Computed values

Task: estimate the DFT (r2SCAN) result for In2SnS (space group I-42d) (+0.75% uniaxial strain along [110]).
Answer: mean lateral strain ε$_{lat}$ -0.215 %

Task: estimate the DFT (r2SCAN) result for neutral S$_{\mathrm{i}}$ in La$_6$As$_2$SeS$_3$ (space group C2/m) (periodic cell with 36 atoms).
Answer: average DOS within approximately ±0.4 eV of the Fermi level 0.392 states/eV per atom

Task: estimate the DFT (r2SCAN) result for NiIrP(210) surface (space group Pnma) (ISPIN = 1).
Answer: workfunction 5.05 eV

Task: estimate the DFT (r2SCAN) result for half-Heusler TiNiGe (space group F$\bar{4}$3m).
Answer: ∂E$_g$/∂p 5.9 meV/GPa, theoretical volume deformation potential of the band gap a$_V$ -0.94 eV, theoretical dE_g^dir/d ln V -0.61 eV and incompressibility K 160 GPa

Task: estimate the MACE-MPA-0 (machine-learned potential) result for CdHg$_2$Se$_2$Te (space group Cmc2$_1$).
Answer: volume 32.8 A^3/atom

Q: What does r²SCAN+rVV10 give for CaCuO$_2$ (space group Cmmm)?
A: The average DOS within approximately ±0.4 eV of the Fermi level is 0.176 states/eV per atom.

Task: estimate the HLE16 result for Fe substituting for Si in akimotoite (MgSiO3) (space group R-3) (25% Fe).
Answer: net spin magnetisation per cell 4.001 Bohr magnetons and largest atomic spin magnetic moment 3.611 Bohr magnetons

Task: estimate the DFT (r2SCAN) result for Ca$_3$ScZr$_2$As$_6$ (space group C2/m).
Answer: heat of formation -1.40 eV per atom

Q: What does DFT (r2SCAN) give for Ta$_2$V$_3$Ge (space group R$\bar{3}$m)?
A: The worst-axis resistivity scaling figure of merit ρ$_0$ × λ is 14.1 ×10⁻¹⁶ Ω m².

Task: estimate the r²SCAN+rVV10 result for La$_4$P$_2$Te (space group R$\bar{3}$m).
Answer: heat of formation -1.58 eV per atom

Q: What does SevenNet-l3i5 (machine-learned potential) give for Lu$_3$SbO$_3$ (space group C2/m)?
A: The lowest optical-branch frequency at the BZ center (negative for an imaginary mode) is 42.38 1/cm.

Q: What does Stillinger-Weber (force field) give for HgZnSSe (space group R3m) (-1.5% (0001) biaxial strain, out-of-plane dimension fixed)?
A: The lowest optical-branch frequency at the BZ center (negative for an imaginary mode) is 40.17 1/cm.

Task: estimate the r²SCAN with HSE06 band edges result for H$_{\mathrm{i}}$ in Si(CN$_2$)$_2$ (space group Pn$\bar{3}$m) (in the growth regime where the defect forms most readily) (remark: The perfect crystal gains by a distortion that a defect or a carrier set off in another calculation, so it is probably unstable at 0 K, and these numbers are for the undistorted form).
Answer: defect formation energy at the valence band maximum (q = +1) -0.63 eV, defect formation energy at the valence band maximum (q = 0) 1.90 eV and defect formation energy at the valence band maximum (q = -1) 4.53 eV

Task: estimate the DFT (r2SCAN) result for Y$_2$RuAuAl$_4$ (space group Amm2).
Answer: real relative permittivity (n² − k²) at 633 nm -0.85 and ε$_2$ at 633 nm 20

Q: What does r²SCAN+U give for Na$_2$Tl$_2$CoF$_6$ (space group C2/m)?
A: The hole effective mass at 2 degrees from the direction perpendicular to the ab plane is 3.4 m_0, the hole effective mass at 2° from the a axis is 3.8 m_0 and the hole effective mass along the b axis is 4.2 m_0.

Task: estimate the r²SCAN+rVV10 result for C$_{14}$H$_{14}$Br$_4$Hg$_2$S$_2$ (space group C2/c).
Answer: principal component of the electric field gradient at the sulfur site -20.8 ×10²¹ V/m², asymmetry parameter of the electric field gradient at S 0.69, S NQCC (absolute value) 34.8 MHz and highest S NQR frequency 18.7 MHz

Q: What does r²SCAN+rVV10 give for La$_4$AsP$_2$O (space group Cmcm)?
A: The 400–700 nm absorption cross section per volume of a sphere in water in the small-particle limit is 9.1 μm²/μm³ and the 700–1350 nm absorption cross section per volume of a sphere in water in the small-particle limit is 5.6 μm²/μm³.

Q: What does MACE-MPA-0 (machine-learned potential) give for Sr$_2$ScNbO$_6$ (space group Fm$\bar{3}$m) (lattice parameters set to Ba$_2$ScNbO$_6$ values) (remark: without LO-TO splitting)?
A: The top zone-centre optical mode is 751 1/cm.

Q: What does r²SCAN+rVV10 give for LiH5C3O4 (space group P21/c)?
A: The E$_{exf}$ is 11.83 meV Å⁻².

Q: What does DFT (r2SCAN) give for RbNbB$_2$O$_6$ (space group Pmn2$_1$)?
A: The c-axis hole effective mass is 2.0 m_0, the hole effective mass along the b axis is 2.1 m_0 and the a-axis hole mass m$_h$,a is 3.2 m_0.

Q: What does r²SCAN+rVV10 give for Sn2TeSe (space group R3m)?
A: The reflectivity (450 nm) is 51 %, the reflectivity (550 nm) is 53 %, the reflectivity (633 nm) is 50 % and the reflectivity (650 nm) is 48 %.

Q: What does optB86b-vdW give for HfMnRu$_2$ (space group P4/mmm) (lattice parameters set to NbMnRu$_2$ values)?
A: The net magnetization is 0.83 μB/atom.

Task: estimate the strained cells' stresses (r²SCAN+rVV10) result for CaPb4Se5 (space group I4/m) (temperature: 600, bands: hse06, carriers: electrons, doping: 19).
Answer: input longitudinal modulus for the AMSET calculation 94 GPa

Q: What does B3LYP give for NaGaGeS$_4$ (space group I$\bar{4}$)?
A: The volume is 25.8 A^3/atom.